Calculated properties

Crystal  Space group  Method  N(E) within ~0.2 eV of EF [states/eV per atom]
HfTaW4  Cmmm  LAK  0.639